KHfF₅ [Immm] | GGA-PBEsol (remark: doubtful: two programs disagree under PBEsol) | conventional cell volume 277.3 Å³ | number of atoms in the cell 14
Hf₂GeO₆ [Immm] | PET-OMAD-S (machine-learned potential) | cell volume V (Z = 2) 182.1 Å³
Mn₂Co₄GaSi [R-3m] | r²SCAN | unit cell volume (hexagonal axes) 266.9 Å³ | number of atoms in the cell 24
Cs₂ZrClBr₅ [I4mm] | r²SCAN | conventional cell volume (Z = 2) 650.7 Å³
Ba₄AgCu₃S₄F₄ [P-42m] | HSE | unit cell volume (16 atoms) 316.2 Å³
AgCuSn₂ [P4/mmm] | r²SCAN | unit-cell volume 80.38 Å³ | number of atoms in the cell 4
LiMnCrF₆ [P-31c] | r2SCAN+U | unit cell volume 208.1 Å³ | number of formula units Z 2
BaCuSnGe₂ [I4mm] | r²SCAN | unit cell volume 232.4 Å³ | number of atoms in the cell 10
Rb₂Pt(CN)₄ [Imma] | r2SCAN+rVV10 | unit cell volume (Z = 4) 892.3 Å³ | volume per atom 20.28 Å³
C₆H₆N₂O₄S [Cc] | HSE06+D3 | unit cell volume (76 atoms) 770.3 Å³
Co₅Pd [P-3m1] | GGA-PBEsol | conventional cell volume (6 atoms) 67.35 Å³
PbGe₃ [R3m] | GGA-PBEsol | cell volume (hexagonal axes, Z = 3) 324.9 Å³
Sc₄ZrN₂ [C2/m] | r²SCAN | cell volume (Z = 18) 2117 Å³
YInN₂ [Pmn2₁] | PET-MAD-S 1.6 (machine-learned potential) | volume of the unit cell (8 atoms) 135.7 Å³
SmRuGe [P4/nmm] | GGA-PBEsol | unit cell volume 122.3 Å³ | number of atoms in the cell 6 | volume per atom 20.38 Å³
In₅P₂As₃ [R3m] | GGA-PBEsol | cell volume V (hexagonal axes, 30 atoms) 812.6 Å³ | volume per atom 27.09 Å³
MoH₂ [P6₃mc] | r²SCAN | unit cell volume 41.52 Å³ | number of atoms in the cell 6 | volume per atom 6.920 Å³
TlYO₃ [R-3] | r²SCAN | unit cell volume (hexagonal axes, Z = 6) 435.0 Å³ | volume per atom 14.50 Å³
Nb5W [P-3m1] | r²SCAN | unit cell volume (Z = 1) 105.3 Å³ | volume per atom 17.55 Å³
CsNi₃S₄ [P6/mmm] | r²SCAN | unit cell volume 188.4 Å³ | number of formula units Z 1
cubic antiperovskite Sr₃SnO | PET-OMAD-S (machine-learned potential) | volume of the conventional unit cell 131.9 Å³ | number of atoms in the cell 5
La₃Ga₅SnO₁₄ [P321] | GGA-PBEsol | unit-cell volume (23 atoms) 303.7 Å³ | volume per atom 13.20 Å³
Ni6Ga2Zn [C2/m] | PET-OMat-S (machine-learned potential) | volume of the unit cell 212.6 Å³ | number of atoms in the cell 18
LiYZnAs₂ [P3m1] | r2SCAN+rVV10 | volume of the conventional unit cell (5 atoms) 99.80 Å³ | volume per atom 19.96 Å³
GaIn₄BAs₆ [Cm] | r2SCAN+D3(BJ) | conventional cell volume 585.6 Å³ | number of atoms in the cell 24
HfWN₂ [P-6m2] | GGA-PBEsol | volume of the unit cell (4 atoms) 43.15 Å³
HTaO3 [R-3] | SevenNet-l3i5 (machine-learned potential) | volume of the unit cell (hexagonal axes) 348.0 Å³ | number of formula units Z 6
MgIrSn [F-43m] | r²SCAN | volume of the unit cell 242.5 Å³ | number of formula units Z 4 | volume per atom 20.21 Å³
Zr₃NbFe₂ [P4/mmm] | GGA-PBEsol | unit cell volume (6 atoms) 100.5 Å³ | volume per atom 16.75 Å³
Sc₂Rh₃Hg₂ [I4/mmm] | r²SCAN | cell volume 247.0 Å³ | number of formula units Z 2 | volume per atom 17.64 Å³
BaYbI4 [P2/m] | r2SCAN+rVV10 | conventional cell volume 272.6 Å³ | number of formula units Z 1
Ni2FeSbO6 [R3] | r2SCAN+U | unit cell volume (hexagonal axes) 314.4 Å³ | number of atoms in the cell 30 | volume per atom 10.48 Å³